Computed values

We ran HSE on Sc2PdAg (space group P4/mmm, no. 123) (remark: without LO-TO splitting) and found that its top optical phonon is 249 cm⁻¹.
We ran r2SCAN+rVV10 on the (101) surface of Cu3SiTe4 (space group I-42m, no. 121) and found that its work function is 5.08 eV.
When SrLaO4 (space group Cm, no. 8) (under biaxial strain of +1.5% in the (100) plane) is calculated with r²SCAN, the volume is 16.4 Å³ per atom.
We ran r²SCAN on the (101) surface of tetragonal Pt3Al (space group P4/mbm, no. 127) and found that its adsorption energy of whole H2O in r2SCAN is -0.74 eV.
We ran mBEEF on Ta3Nb2W3 (space group Immm, no. 71) and found that its density of states within about 0.2 eV of the Fermi level is 0.874 states/eV per atom.
We ran HSE on Ba3CaP2Cl2 (space group Cm, no. 8) and found that its calculated band gap is 1.91 eV.
We ran a learned potential, quasi-harmonic to first order, on a structure that the potential relaxed and DFT didn't on KAg2Cl3 (space group Immm, no. 71) and found that its mean linear thermal expansion at 300 K by a learned potential is 36.1 10⁻⁶/K, its mean Grüneisen parameter at 300 K by a learned potential is 1.65, its thermal pressure coefficient at 300 K by a learned potential is 2.67 MPa/K, its thermal expansion along a at 300 K by a learned potential is 91.1 10⁻⁶/K, its thermal expansion along b at 300 K by a learned potential is 74.5 10⁻⁶/K and its thermal expansion along c at 300 K by a learned potential is -57.4 10⁻⁶/K.
When Sc3MnC3 (space group Cmcm) is calculated with r²SCAN, the shear modulus is 79 GPa.
When CuBS2 (110) grown on PtS (101) is calculated with r2SCAN+rVV10, the work of separation is 0.476 J/m², the shortest distance across is 2.03 Å and the interface dipole is -0.336 eV.
We ran r²SCAN on La2YRuO6 (space group P2_1/c, no. 14) and found that its volume is 13.8 Å³ per atom.
When ZrTa2MoS8 (space group Pmm2, no. 25) is calculated with MVS, the density of states within about 0.4 eV of the Fermi level is 0.348 states/eV per atom, the spin polarisation near the Fermi level is 16.88 % and the largest spin moment on one atom is 0.386 μB.
When Cs2PbBr6 (space group Fm-3m, no. 225) is calculated with r2SCAN+rVV10, the mean Bader basin volume (Cs) is 37.9 Å³, the mean Bader basin volume (Pb) is 18.4 Å³ and the mean Bader basin volume (Br) is 37.7 Å³.
When monoclinic WO2 is calculated with r2SCAN+U shifted to the HSE06 gap, the refractive index at long wavelengths is 3.22, the electronic permittivity is 10.4, the refractive index at 589 nm is 2.69, the birefringence at long wavelengths is 0.135, the birefringence at 589 nm is 1.279 and the onset of direct absorption at 1 per μm is 0.47 eV.
When SrMg2SnGe (space group I4mm, no. 107) (superlattice, 1/1 stacking) is calculated with PET-OMat-S (machine-learned potential), the bulk modulus is 40 GPa.
We ran r²SCAN on Sr7H12Br2 (space group P-6, no. 174) and found that its gap slope with pressure is 35.1 meV/GPa, its calculated gap slope with log volume is -1.37 eV, its calculated least direct gap slope with log volume is -0.53 eV and its hydrostatic bulk modulus is 38.9 GPa.
We ran TASK on As substituting for S (next to 2 S) in NaTlS3 (space group Cm) (1 in 18) and found that its net spin moment of the cell is 1.001 μB and its largest spin moment on one atom is 0.300 μB.
We ran r²SCAN on Zr2TiRh5 (space group Pbam) and found that its energy of formation is -0.89 eV per atom.
We ran r²SCAN on GaAlAsP (space group R3m, no. 160) and found that its percent change of axes for 1 percent of volume (a) is 0.34 and its percent change of axes for 1 percent of volume (c) is 0.33.
When SnSeO5 (space group C2/c, no. 15) (pressurized to 6 GPa) is calculated with r²SCAN, the longest distance from Sn to its first shell of neighbours is 2.123 Å and the change in volume is -8.493 %.
When TiAuZn2 (space group F-43m, no. 216) is calculated with PET-MAD-S 1.6 (machine-learned potential), the shear modulus (Hill average) is 34.67 GPa, the Young's modulus (Hill average) is 95.57 GPa, the elastic constant C11 is 151.5 GPa, the elastic constant C12 is 120.4 GPa, the elastic constant C44 is 58.79 GPa and the Poisson's ratio (Hill average) is 0.378.
When Sr2Au4Ge3Bi (space group P-4m2, no. 115) is calculated with r²SCAN, the width of hyperbolic range is 0.00 eV and the mean interband ε2 from 800 to 2500 nm is 33.
We ran r²SCAN on TlGdP4O12 (space group C2/c, no. 15) and found that its net moment is 0.39 μB per atom.
When NaZnVCl6 (space group P-31c) is calculated with r2SCAN+U, the nearest neighbours (V–Cl) is 2.40 Å, the nearest neighbours (Zn–Cl) is 2.46 Å and the nearest neighbours (Na–Cl) is 2.81 Å.
We ran r2SCAN+rVV10 with HSE06 band edges on Al (110) on top of Cu3TaSe4 (110), fit 2 (remark: this method failed a lab check: a barrier's change between two metals on one substrate) and found that its electron barrier is 1.19 eV and its hole barrier is 1.21 eV.
We ran r²SCAN on Sr2Cu5Ge3 (space group Ibam) and found that its reflectance (450 nm) is 45 %, its reflectance (550 nm) is 57 %, its reflectance (633 nm) is 62 % and its reflectance (650 nm) is 62 %.
We ran r2SCAN+rVV10 on cubic antiperovskite Ba3SbN (space group Pm-3m, no. 221) and found that its volume is 32.9 Å³ per atom.
When Sc2PdAu (space group Fm-3m, no. 225) is calculated with r²SCAN (remark: metallic, and in good metals electrons carry most of the heat), the bulk over shear modulus is 3.29, the longitudinal sound speed is 4.38 km/s, the transverse sound speed is 2.04 km/s, the mean sound speed is 2.29 km/s, the Debye temperature is 257 K and the minimum lattice thermal conductivity is 0.67 W/(m K).
When VCoNiGa (space group I-4m2) is calculated with r2SCAN with spin–orbit coupling, the magnetic anisotropy constant is -0.18 MJ/m³, the magnetic anisotropy energy is -0.017 meV per magnetic atom and the spin magnetisation is 0.72 T.
When rhombohedral perovskite KNbO3 is calculated with RS-DDH, the median energy of the optical transitions is 8.696 eV.
When Ti3Ni4P4 (space group Immm) is calculated with r²SCAN, the nearest neighbours (Ni–P) is 2.18 Å and the nearest neighbours (Ti–P) is 2.56 Å.
We ran r2SCAN+U on ZnNiAlO4 (space group C2/c, no. 15) and found that its nearest neighbours (Al–O) is 1.88 Å, its nearest neighbours (Ni–O) is 1.89 Å and its nearest neighbours (Zn–O) is 1.94 Å.
We ran r2SCAN+rVV10 on a neutral Sn vacancy in 2H-SnS2 (space group P-3m1) (Sn-rich) and found that its change of net moment is 0.0 μB.